Calculated properties

r²SCAN shifted to the HSE06 gap gives GdAgW₂O₈ in C2/m, #12 a refractive index along the b axis at 589 nm of 2.18, a refractive index (589 nm, 19° from c) of 2.19 and a refractive index at 589 nm for light polarized at 18° to a of 2.23. r²SCAN+U predicts that CuHgPuO₅ in C2/c, #15 has a magnetic moment per atom of 0.12 μB/atom. r²SCAN gives HfTi₃As₂P₂ in P3m1, #156 an EFG Vzz (Hf) of -6.05 ×10²¹ V/m², a ηQ(Hf) of 0.00, a magnitude of the Hf quadrupole coupling constant of 493 MHz and a maximum hafnium nuclear quadrupole resonance (NQR) frequency of 106 MHz. r²SCAN+U gives FeO in I4̄m2, #119 a bulk modulus B of 113 GPa. Experiment gives FeO (NaCl type, Fm-3m) a bulk modulus of 153 GPa.